Simulation summary

TaCo2Al (Fm-3m)
functional: LDA
remark: doubtful
unit cell volume: 198.2 Å³
number of formula units Z: 4

Ir2CuPtAl4 (C222)
functional: r2SCAN+SOC
cell volume V (Z = 2): 219.5 Å³

GaVMo3S8 (R3m)
functional: r2SCAN
unit-cell volume (hexagonal axes, Z = 3): 699.3 Å³

ilmenite-type LiNbO3 (R-3)
functional: HSE06+D3
unit cell volume (hexagonal axes, Z = 6): 319.8 Å³
volume per atom: 10.66 Å³

NaAlSiTeSe2S (P1)
functional: r2SCAN+rVV10
cell volume V: 190.1 Å³
number of atoms in the cell: 7

Rb3B2V3O12 (P31m)
functional: PBE+U
unit cell volume (20 atoms): 320.2 Å³

Ni5Zn2B2As (P4/mbm)
functional: PBE
unit cell volume (Z = 2): 217.8 Å³

CaSbO2Cl (P21/m)
functional: r2SCAN
volume of the conventional unit cell (10 atoms): 191.1 Å³

TiVCN (P4/mmm)
functional: PET-MAD-S 1.6 (machine-learned potential)
volume of the unit cell (Z = 1): 37.29 Å³

Rb4Zn6Ga4SnSb12 (I-43m)
functional: r2SCAN
unit cell volume (54 atoms): 1543 Å³
volume per atom: 28.58 Å³

ZrTa2N (P4/nmm)
functional: r2SCAN
unit cell volume (Z = 2): 123.0 Å³

La4Cu6MnS10 (P-1)
functional: r2SCAN+rVV10
volume of the unit cell (21 atoms): 400.7 Å³
volume per atom: 19.08 Å³